Calculated properties

When cesium lead bismuth sulfide (CsPbBiS₃) (space group P3m1, #156) is calculated with DFT-r2SCAN, the calculated density is 6.02 g/cc, the signed distance to the hull of all other phases (positive above) is 4 meV/atom and the E_coh per atom is 3.26 eV per atom.
When calcium lanthanum arsenide (CaLa₃As₃) (space group R3c, #161) is calculated with DFT-r2SCAN, the calculated density is 5.83 g/cc, the signed distance to the hull of all other phases (positive above) is 72 meV/atom, the E_coh per atom is 4.72 eV per atom and the DOS at E_F is 0.75 per eV per atom.
When rubidium cadmium antimonide (RbCdSb) (space group P6₃/mmc, #194) is calculated with r²SCAN+rVV10, the calculated density is 4.87 g/cc and the E_coh per atom is 2.15 eV per atom.
We ran DFT-r2SCAN on thallium copper sulfide (TlCuS) (space group Pnma, #62) and found that its calculated density is 7.75 g/cc, its signed distance to the hull of all other phases (positive above) is -14 meV/atom and its E_coh per atom is 3.34 eV per atom.
When A15 GeV₃ (space group Pm3̄n, #223) is calculated with DFT-r2SCAN, the calculated density is 7.05 g/cc, the signed distance to the hull of all other phases (positive above) is -71 meV/atom, the E_coh per atom is 4.86 eV per atom and the DOS at E_F is 1.31 per eV per atom.
When SSn₃Te₂ (space group P3̄m1, #164) is calculated with DFT-PBEsol, the calculated density is 6.274 g/cc, the mean nearest-neighbour distance is 3.017 Å, the cell length a is 4.326 Å, the c is 10.51 Å and the mean distance d_avg of the 6 nearest atoms from the Sn site is 3.054 Å.
When the Eu-Rh-In compound EuRhIn (space group Pnma, #62) is calculated with DFT-r2SCAN, the calculated density is 9.08 g/cc, the E_coh per atom is 3.99 eV per atom and the DOS at E_F is 0.80 per eV per atom.
When BeC₄O₄ (space group I4̄, #82) is calculated with DFT-r2SCAN, the calculated density is 2.10 g/cc, the signed distance to the hull of all other phases (positive above) is 355 meV/atom and the E_coh per atom is 6.09 eV per atom.
We ran r²SCAN+rVV10 on Li2Si4O9 (space group P2) and found that its calculated density is 2.11 g/cc, its signed distance to the hull of all other phases (positive above) is 44 meV/atom and its E_coh per atom is 6.11 eV per atom.
When ordered La₂Cd₀.₅Zn₀.₅O₃S (space group I4̄m2, #119) is calculated with DFT-r2SCAN, the calculated density is 5.97 g/cc, the signed distance to the hull of all other phases (positive above) is 49 meV/atom and the E_coh per atom is 5.80 eV per atom.
When GdScS3 (space group Pnma) is calculated with DFT-r2SCAN, the calculated density is 4.59 g/cc, the signed distance to the hull of all other phases (positive above) is -9 meV/atom and the E_coh per atom is 5.67 eV per atom.
We ran DFT-r2SCAN on lanthanum iridium telluride (LaIrTe) (space group Pnma, #62) and found that its calculated density is 10.25 g/cc, its E_coh per atom is 5.50 eV per atom and its DOS at E_F is 0.173 per eV per atom.
When manganous iodide (space group Ibam, #72) is calculated with r²SCAN+U+rVV10, the calculated density is 4.30 g/cc. In the lab, MnI2 (CdI2 type, P-3m1) shows a density of 5.01 g/cm³ (from X-ray lattice parameters, X-ray diffraction).
When zirconium vanadium antimonide (ZrVSb) (space group I4/mmm, #139) is calculated with DFT-r2SCAN, the calculated density is 7.49 g/cc, the signed distance to the hull of all other phases (positive above) is 45 meV/atom, the E_coh per atom is 4.84 eV per atom and the DOS at E_F is 0.57 per eV per atom.
When potassium chromium chloride (KCrCl₃) (space group C2/c, #15) is calculated with r²SCAN+U+rVV10, the calculated density is 2.73 g/cc and the signed distance to the hull of all other phases (positive above) is 8 meV/atom.
We ran DFT-r2SCAN on the Sc-Rh-Sn compound Sc₆Rh₄Sn (space group P6̄m2, #187) and found that its calculated density is 6.35 g/cc, its signed distance to the hull of all other phases (positive above) is 319 meV/atom, its E_coh per atom is 5.12 eV per atom and its DOS at E_F is 0.60 per eV per atom.